Simulation summary

NiI2F2 [Cmmm, no. 65] was studied in r2SCAN+U+rVV10, where its orbital-resolved DOS at EF for Ni 3d (eV⁻¹ per Ni atom) equals 0.50, its orbital-resolved DOS at EF for I 5p (eV⁻¹ per I atom) equals 0.82 and its orbital-resolved DOS at EF for F 2p (eV⁻¹ per F atom) equals 0.34.
Within r²SCAN, FeCo6 [C2/m] is found to have an orbital-resolved DOS at EF for Fe 3d (eV⁻¹ per Fe atom) of 0.40 and an orbital-resolved DOS at EF for Co 3d (eV⁻¹ per Co atom) of 0.82.
V2MoCo [P4/mmm, no. 123] was studied in r²SCAN, where its orbital-resolved DOS at EF for V 3d (eV⁻¹ per V atom) equals 0.86, its orbital-resolved DOS at EF for Mo 4d (eV⁻¹ per Mo atom) equals 0.24 and its orbital-resolved DOS at EF for Co 3d (eV⁻¹ per Co atom) equals 0.31.
Within r²SCAN, Mg14CuZn [P-6m2] is found to have an orbital-resolved DOS at EF for Cu 3d (eV⁻¹ per Cu atom) of 0.059 and an orbital-resolved DOS at EF for Zn 3d (eV⁻¹ per Zn atom) of 0.004.
Y4RuPd [C2/c, no. 15] was studied in r²SCAN, where its orbital-resolved DOS at EF for Y 4d (eV⁻¹ per Y atom) equals 0.85, its orbital-resolved DOS at EF for Ru 4d (eV⁻¹ per Ru atom) equals 0.27 and its orbital-resolved DOS at EF for Pd 4d (eV⁻¹ per Pd atom) equals 0.13.
Sc5Hf3N8 [R-3m] was studied in r²SCAN, where its orbital-resolved DOS at EF for Sc 3d (eV⁻¹ per Sc atom) equals 0.31, its orbital-resolved DOS at EF for Hf 5d (eV⁻¹ per Hf atom) equals 0.34 and its orbital-resolved DOS at EF for N 2p (eV⁻¹ per N atom) equals 0.066.
Within r²SCAN, MgPd4Bi [C2/m, no. 12] is found to have an orbital-resolved DOS at EF for Pd 4d (eV⁻¹ per Pd atom) of 0.33, an orbital-resolved DOS at EF for Bi 6s (eV⁻¹ per Bi atom) of 0.095 and an orbital-resolved DOS at EF for Bi 6p (eV⁻¹ per Bi atom) of 0.60.
Within r²SCAN, V6FeRu5 [Immm, no. 71] is found to have an orbital-resolved DOS at EF for V 3d (eV⁻¹ per V atom) of 1.35, an orbital-resolved DOS at EF for Fe 3d (eV⁻¹ per Fe atom) of 0.40 and an orbital-resolved DOS at EF for Ru 4d (eV⁻¹ per Ru atom) of 0.50.